Computed values

Crystal & System & Theory & Remark & Dopant-induced potential step at the SiO2/Si interface (positive when SiO2 bands rise relative to Si) [eV] \\
\hline
substitutional Sb at the SiO2/Si(001) interface, Si site, dimer model & areal density 1.69 × 10¹⁴ cm⁻² & r²SCAN & a nearly equal site gives another shift; includes band bending; an idealized interface; this method failed its lab check & -0.62 \\